Nd₂LaNa₃Te₆ (No. 12) by r²SCAN => temperature coefficient of the valence band edge at room temperature (fixed lattice) 0.21 meV/K, zero-point renormalization of the valence band maximum at fixed lattice parameters 40 meV, fixed-lattice ΔE_VBM(300 K) 86 meV